formula; space group; case; functional; remark; net magnetic moment μ [μ_B/atom]; experimental value
HfPd2Au3; P4/mmm; -; r2SCAN; -; 0.0; -
GdYAgIn; F-43m; -; r2SCAN; -; 0.0; -
Ni3Cu; Pmm2; -; r2SCAN; -; 0.5; -
Ta3VRu2; Cmmm; -; r2SCAN; -; 0.0; -
GdNi2P2; I4/mmm; -; HSE06; doubtful: the run may have ended in a false, metastable or unconverged electronic or spin state; 1.4; -
MoCo3Al2(110) surface; P4/mmm; 3.9 Å thick film; r2SCAN; doubtful; 0.7; -
FeSi3O8; P2; -; r²SCAN+U; -; 0.0; -
MgSb2Se4; Cmc21; -; r²SCAN+rVV10; -; 0.0; -
NaTlO2; I-42d; -; r²SCAN+rVV10; -; 0.0; -
BePo; F-43m; -; HSE06+D3; -; 0.0; -
SrMn4(PO4)6; P21; -; r²SCAN+U; -; 0.0; -
CoNi3; P4/nmm; -; MS0; -; 1.0; Co0.25Ni0.75 (alloy, fcc, Fm-3m): saturation moment per atom = 0.876 μB (298 K)
Y3SnN; Pm-3m; -; r2SCAN; -; 0.0; -
β-Zn2V2O7; C2/m; -; r2SCAN; -; 0.0; -
Mg3WO6; P21/c; -; r2SCAN; -; 0.0; -
Ca3Ni2Zn2P4; P-3m1; -; r2SCAN; -; 0.1; -